DFT (r2SCAN) run on Sr2ScRh4As3 [P-4m2] finished: unscreened plasma energy of the conduction electrons = 2.71 eV, lowest unscreened intraband plasma energy over electric-field directions = 2.64 eV, energy of the lowest plasmon mode = 14.77 eV, fraction of incident sunlight absorbed by an opaque specimen = 51 %, T_vis of a 10 nm film = 34 %, hyperbolic bandwidth = 0.00 eV
DFT (r2SCAN) run on Fe6Ge2C [P4/mmm] finished: unscreened plasma energy of the conduction electrons = 2.85 eV, lowest unscreened intraband plasma energy over electric-field directions = 2.03 eV, energy of the lowest plasmon mode = 18.20 eV, plasmonic figure of merit −ε′/ε″ at 633 nm = 0.00, fraction of incident sunlight absorbed by an opaque specimen = 45 %, T_vis of a 10 nm film = 24 %
DFT (r2SCAN) run on LaMgCu2Si2 [P-3m1] finished: unscreened plasma energy of the conduction electrons = 4.37 eV, energy of the lowest plasmon mode = 14.47 eV, fraction of incident sunlight absorbed by an opaque specimen = 48 %, T_vis of a 10 nm film = 29 %, hyperbolic bandwidth = 0.00 eV, ⟨ε2^inter⟩ (800–2500 nm) = 23
DFT (r2SCAN) run on La2RhIr [P21/m] finished: unscreened plasma energy of the conduction electrons = 2.71 eV, lowest unscreened intraband plasma energy over electric-field directions = 2.31 eV, energy of the lowest plasmon mode = 10.73 eV, fraction of incident sunlight absorbed by an opaque specimen = 41 %, T_vis of a 10 nm film = 16 %, hyperbolic bandwidth = 0.00 eV
DFT (r2SCAN) run on Ni8RhTe8 [Fm-3m] finished: unscreened plasma energy of the conduction electrons = 2.96 eV, energy of the lowest plasmon mode = 16.56 eV, plasmonic figure of merit −ε′/ε″ at 633 nm = 0.24, fraction of incident sunlight absorbed by an opaque specimen = 43 %, T_vis of a 10 nm film = 31 %, ⟨ε2^inter⟩ (800–2500 nm) = 28
DFT (r2SCAN) run on YIrP [I41md] finished: unscreened plasma energy of the conduction electrons = 3.85 eV, lowest unscreened intraband plasma energy over electric-field directions = 3.02 eV, energy of the lowest plasmon mode = 18.45 eV, fraction of incident sunlight absorbed by an opaque specimen = 48 %, T_vis of a 10 nm film = 29 %, hyperbolic bandwidth = 0.00 eV
DFT (r2SCAN) run on Nb3PTe3 [P63/m] finished: unscreened plasma energy of the conduction electrons = 1.86 eV, lowest unscreened intraband plasma energy over electric-field directions = 1.50 eV, energy of the lowest plasmon mode = 18.80 eV, fraction of incident sunlight absorbed by an opaque specimen = 53 %, T_vis of a 10 nm film = 34 %, hyperbolic bandwidth = 0.00 eV
DFT (r2SCAN) run on Y2RuCu3Ga4 [P-4m2] finished: unscreened plasma energy of the conduction electrons = 4.08 eV, lowest unscreened intraband plasma energy over electric-field directions = 2.36 eV, energy of the lowest plasmon mode = 14.45 eV, plasmonic figure of merit −ε′/ε″ at 633 nm = 0.49, fraction of incident sunlight absorbed by an opaque specimen = 37 %, T_vis of a 10 nm film = 31 %
DFT (r2SCAN) run on La2Pt4InSn [P-3m1] finished: unscreened plasma energy of the conduction electrons = 4.74 eV, lowest unscreened intraband plasma energy over electric-field directions = 3.79 eV, energy of the lowest plasmon mode = 12.39 eV, plasmonic figure of merit −ε′/ε″ at 633 nm = 0.42, fraction of incident sunlight absorbed by an opaque specimen = 40 %, T_vis of a 10 nm film = 43 %
DFT (r2SCAN) run on Hf2TiRh3 [P-3m1] finished: unscreened plasma energy of the conduction electrons = 6.01 eV, lowest unscreened intraband plasma energy over electric-field directions = 5.93 eV, energy of the lowest plasmon mode = 12.12 eV, plasmonic figure of merit −ε′/ε″ at 633 nm = 0.18, fraction of incident sunlight absorbed by an opaque specimen = 41 %, T_vis of a 10 nm film = 48 %
DFT (r2SCAN) run on La2Ag5Zn5 [Pmmm] finished: unscreened plasma energy of the conduction electrons = 4.41 eV, lowest unscreened intraband plasma energy over electric-field directions = 3.42 eV, energy of the lowest plasmon mode = 10.49 eV, plasmonic figure of merit −ε′/ε″ at 633 nm = 0.78, fraction of incident sunlight absorbed by an opaque specimen = 31 %, T_vis of a 10 nm film = 33 %
DFT (r2SCAN) run on BaAu2Sn [R-3m] finished: unscreened plasma energy of the conduction electrons = 5.21 eV, lowest unscreened intraband plasma energy over electric-field directions = 1.57 eV, energy of the lowest plasmon mode = 8.63 eV, plasmonic figure of merit −ε′/ε″ at 633 nm = 0.72, fraction of incident sunlight absorbed by an opaque specimen = 39 %
DFT (r2SCAN) run on Sc2ZrZn [Imm2] finished: unscreened plasma energy of the conduction electrons = 3.27 eV, lowest unscreened intraband plasma energy over electric-field directions = 2.64 eV, energy of the lowest plasmon mode = 14.05 eV, fraction of incident sunlight absorbed by an opaque specimen = 43 %, T_vis of a 10 nm film = 22 %, hyperbolic bandwidth = 0.00 eV
DFT (r2SCAN) run on MnP-type PdGe [Pnma] finished: unscreened plasma energy of the conduction electrons = 5.16 eV, lowest unscreened intraband plasma energy over electric-field directions = 4.59 eV, energy of the lowest plasmon mode = 17.84 eV, fraction of incident sunlight absorbed by an opaque specimen = 41 %, T_vis of a 10 nm film = 20 %, hyperbolic bandwidth = 0.00 eV
DFT (r2SCAN) run on Ca3Ag2Al [P4/mmm] finished: unscreened plasma energy of the conduction electrons = 5.34 eV, lowest unscreened intraband plasma energy over electric-field directions = 4.48 eV, energy of the lowest plasmon mode = 10.47 eV, plasmonic figure of merit −ε′/ε″ at 633 nm = 0.75, fraction of incident sunlight absorbed by an opaque specimen = 32 %, T_vis of a 10 nm film = 46 %
DFT (r2SCAN) run on VFeCoSn [F-43m] finished: unscreened plasma energy of the conduction electrons = 2.70 eV, energy of the lowest plasmon mode = 19.31 eV, plasmonic figure of merit −ε′/ε″ at 633 nm = 0.00, fraction of incident sunlight absorbed by an opaque specimen = 43 %, T_vis of a 10 nm film = 20 %, ⟨ε2^inter⟩ (800–2500 nm) = 35
DFT (r2SCAN) run on orthorhombic MnCoSi [Pnma] finished: unscreened plasma energy of the conduction electrons = 3.06 eV, lowest unscreened intraband plasma energy over electric-field directions = 2.82 eV, energy of the lowest plasmon mode = 20.87 eV, fraction of incident sunlight absorbed by an opaque specimen = 46 %, T_vis of a 10 nm film = 19 %, hyperbolic bandwidth = 0.00 eV
DFT (r2SCAN) run on ZrWSi [Pnma] finished: unscreened plasma energy of the conduction electrons = 3.29 eV, lowest unscreened intraband plasma energy over electric-field directions = 2.91 eV, energy of the lowest plasmon mode = 19.98 eV, fraction of incident sunlight absorbed by an opaque specimen = 45 %, T_vis of a 10 nm film = 21 %, hyperbolic bandwidth = 0.00 eV
DFT (r2SCAN) run on LaMg2GaGe [I4mm] finished: unscreened plasma energy of the conduction electrons = 3.75 eV, lowest unscreened intraband plasma energy over electric-field directions = 3.33 eV, energy of the lowest plasmon mode = 13.14 eV, fraction of incident sunlight absorbed by an opaque specimen = 44 %, T_vis of a 10 nm film = 26 %, hyperbolic bandwidth = 0.00 eV
DFT (r2SCAN) run on PdCuSn4 [I4/mcm] finished: unscreened plasma energy of the conduction electrons = 5.44 eV, lowest unscreened intraband plasma energy over electric-field directions = 4.86 eV, energy of the lowest plasmon mode = 13.57 eV, plasmonic figure of merit −ε′/ε″ at 633 nm = 0.66, fraction of incident sunlight absorbed by an opaque specimen = 25 %, T_vis of a 10 nm film = 14 %
DFT (r2SCAN) run on Pd8CuSi2 [Immm] finished: unscreened plasma energy of the conduction electrons = 4.26 eV, lowest unscreened intraband plasma energy over electric-field directions = 4.05 eV, plasmonic figure of merit −ε′/ε″ at 633 nm = 0.45, fraction of incident sunlight absorbed by an opaque specimen = 35 %, T_vis of a 10 nm film = 25 %, hyperbolic bandwidth = 0.00 eV
r²SCAN+rVV10 run on BaPdAs [P-6m2] finished: unscreened plasma energy of the conduction electrons = 4.33 eV, lowest unscreened intraband plasma energy over electric-field directions = 1.25 eV, energy of the lowest plasmon mode = 1.68 eV, interband absorption edge = 0.44 eV, width of the transparent window on the high-energy side of the plasmon = 0.00 eV, fraction of incident sunlight absorbed by an opaque specimen = 50 %
DFT (r2SCAN) run on Ti6BN3 [P21/m] finished: unscreened plasma energy of the conduction electrons = 2.17 eV, lowest unscreened intraband plasma energy over electric-field directions = 1.37 eV, energy of the lowest plasmon mode = 15.91 eV, fraction of incident sunlight absorbed by an opaque specimen = 46 %, T_vis of a 10 nm film = 26 %, hyperbolic bandwidth = 0.00 eV
DFT (r2SCAN) run on YMgPt [Pnma] finished: unscreened plasma energy of the conduction electrons = 3.69 eV, lowest unscreened intraband plasma energy over electric-field directions = 2.84 eV, energy of the lowest plasmon mode = 12.60 eV, plasmonic figure of merit −ε′/ε″ at 633 nm = 0.37, fraction of incident sunlight absorbed by an opaque specimen = 38 %, T_vis of a 10 nm film = 28 %